CsZr4N5 (P63/mmc) / r2SCAN+rVV10 / net magnetic moment: 0.00 μB per formula unit
hexagonal TmZr3 (#194) / DFT-r2SCAN (remark: 4f moments left out) / magnetic moment per formula unit: 0.00 μB
rhombohedral MnGeF4 (#166) / DFT-HSE06 (remark: another spin order may be lower) / total spin moment: 5.00 μB per formula unit
tetragonal RbPrMn4P4 (#123) / DFT-r2SCAN (remark: 4f moments left out) / magnetic moment: 0.00 μB/formula unit